Crystal & Space group & Functional & Minimum optical phonon frequency ω$_{min}$ at the Γ point (imaginary modes negative) [1/cm] & Average linear CTE at 300 K [10⁻⁶/K] & Thermodynamic Grüneisen parameter γ$_{th}$ at 300 K & Constant-pressure heat capacity (Cp) at 300 K [J/(mol K)] & Third-law entropy at 298.15 K [J/(mol K)] \\
\hline
ordered Ga$_{0.5}$Al$_{0.5}$P & No. 115 & PBEsol & 116.9 & 3.761 & 0.557 & 42.54 & 47.76 \\